## Cu-Ag-In compound Cu₂AgIn [#44]
r2SCAN results
shear modulus: 27.1 GPa
Young's modulus: 75.2 GPa
Poisson ratio: 0.39
density: 9.46 g/cm³
hydrostatic bulk modulus: 113 GPa
universal anisotropy index: 10

## strontium silver magnesium fluoride (SrAg₂MgF₆) [#14]
r2SCAN results
shear modulus: 21.6 GPa
Young's modulus: 59.2 GPa
Poisson ratio: 0.37
density: 5.12 g/cm³
hydrostatic bulk modulus: 74.1 GPa
universal anisotropy index: 0.81

## ZnIrB₄C₁₆N₁₆ [#12]
r2SCAN+rVV10 results
shear modulus: 9 GPa
Young's modulus: 23 GPa

## PbCeTeO₆ [#33]
PBEsol results
shear modulus: 39 GPa
Young's modulus: 101 GPa

## thulium palladium silicide (TmPd₂Si) [#62]
r2SCAN results
shear modulus: 56 GPa
Young's modulus: 148 GPa

## Ag4NiMnAl2O8 [P2/m]
r2SCAN+U results
shear modulus: 52 GPa
Young's modulus: 142 GPa

## titanium germanide (TiGe) [#62]
r2SCAN results
shear modulus: 78.5 GPa
Young's modulus: 198 GPa

## Sc3Se3S [I4132]
r2SCAN results
shear modulus: 44.1 GPa
Young's modulus: 107 GPa
Poisson ratio: 0.22
density: 4.35 g/cm³
hydrostatic bulk modulus: 63.3 GPa
universal anisotropy index: 0.18

## copper molybdenum oxide (CuMoO₄) [#8]
r2SCAN results
shear modulus: 21 GPa
Young's modulus: 57 GPa

## Nb-W compound Nb₅W₃ [#123]
r2SCAN results
shear modulus: 54.0 GPa
Young's modulus: 150 GPa
Poisson ratio: 0.39
density: 12.3 g/cm³
hydrostatic bulk modulus: 220 GPa
universal anisotropy index: 1.1

## hafnium rhodium germanide (HfRhGe) [#62]
r2SCAN results
shear modulus: 87.4 GPa
Young's modulus: 227 GPa
Poisson ratio: 0.30
density: 12 g/cm³
hydrostatic bulk modulus: 187 GPa
universal anisotropy index: 0.17

## PdAsTe [P213]
r2SCAN results
shear modulus: 39.2 GPa
Young's modulus: 104 GPa
Poisson ratio: 0.32
density: 7.94 g/cm³
hydrostatic bulk modulus: 95.6 GPa
universal anisotropy index: 0.21

## Rb-Ac-Pt compound RbAc₃Pt₈ [#160]
r2SCAN results
shear modulus: 44 GPa
Young's modulus: 119 GPa

## NaBa₄CuO₄(CO₃)₂ [#121]
r2SCAN results
shear modulus: 35.0 GPa
Young's modulus: 91.1 GPa
Poisson ratio: 0.30
density: 5.20 g/cm³
hydrostatic bulk modulus: 76.5 GPa
universal anisotropy index: 1.1

## chromium cobalt nitride (Cr₃CoN) [#63]
r2SCAN results
shear modulus: 77.6 GPa
Young's modulus: 192 GPa
Poisson ratio: 0.24
density: 6.89 g/cm³
hydrostatic bulk modulus: 122 GPa

## Cd(C₄H₃N₂Cl)₂(SCN)₂ [#2]
r2SCAN+rVV10 results
shear modulus: 6.9 GPa
Young's modulus: 17.6 GPa
Poisson ratio: 0.28
density: 1.97 g/cm³
hydrostatic bulk modulus: 12.3 GPa
universal anisotropy index: 3.1